Calculated properties

- Sc2FeGeC (space group P4/mmm): r2SCAN meta-GGA ρ × λ (worst axis) 37.8 ×10⁻¹⁶ Ω m²
- CeIr₂P₂ (space group P4/nmm): r2SCAN meta-GGA ρ × λ (worst axis) 47.6 ×10⁻¹⁶ Ω m²
- Pd6AgZn2 (space group Fmmm): r2SCAN meta-GGA ρ × λ (worst axis) 11.2 ×10⁻¹⁶ Ω m²
- Mg (space group R-3m): r2SCAN meta-GGA ρ × λ (worst axis) 11.1 ×10⁻¹⁶ Ω m²
- WNi₃Rh₄ (space group Pmma): r2SCAN meta-GGA ρ × λ (worst axis) 12.5 ×10⁻¹⁶ Ω m², current spin polarisation P 1 %
- Mg₁₃In₃ (space group Amm2): r2SCAN meta-GGA ρ × λ (worst axis) 16.3 ×10⁻¹⁶ Ω m²
- MnNi₅Al₄ (space group P4/mmm): r2SCAN meta-GGA ρ × λ (worst axis) 10.2 ×10⁻¹⁶ Ω m², current spin polarisation P 23 %
- Ni₉SnSb₂ (space group P4/mmm): r2SCAN meta-GGA ρ × λ (worst axis) 20.7 ×10⁻¹⁶ Ω m²
- Y4GaGeN (space group Cmcm): r2SCAN meta-GGA ρ × λ (worst axis) 144 ×10⁻¹⁶ Ω m²
- Au₈ZnSn₂ (space group C2/m): r2SCAN meta-GGA ρ × λ (worst axis) 18.9 ×10⁻¹⁶ Ω m²
- CaPt₃P (space group P4mm): r2SCAN meta-GGA ρ × λ (worst axis) 16.2 ×10⁻¹⁶ Ω m²
- Ba₃In₂Sb₄ (space group C2/m): r2SCAN+rVV10 ρ × λ (worst axis) 920 ×10⁻¹⁶ Ω m²